{"formula": "WTi4C4N", "sg": "#166", "xc": "DFT-r2SCAN", "magnetic moment [μB per formula unit]": 0.00}
{"formula": "inverse Heusler CoFe2Ge", "xc": "WC", "net magnetic moment [μB/formula unit]": 5.03}
{"formula": "V5Ge3", "sg": "#140", "xc": "r²SCAN+rVV10", "net moment per formula unit [μB]": 0.00}
{"formula": "Co2KSe2", "sg": "#139", "xc": "DFT-r2SCAN", "remark": "doubtful: it relaxed to a cell whose proportions differ from the given one's by over 8%; other calculations of this phase find no net moment", "net moment [μB/formula unit]": 4.96}
{"formula": "silver aluminium diselenide", "sg": "#198", "xc": "r²SCAN+rVV10", "magnetic moment per formula unit [μB]": 0.00}
{"formula": "Ru3Si", "sg": "#225", "xc": "DFT (LDA)", "magnetic moment [μB/formula unit]": 1.09}
{"formula": "YTeSe4", "sg": "#36", "xc": "optB86b-vdW", "magnetic moment [μB/formula unit]": 0.00}
{"formula": "RuZrSr3O7", "sg": "#107", "xc": "DFT-PBE", "remark": "doubtful; another spin order may be lower", "magnetic moment [μB/formula unit]": 2.15}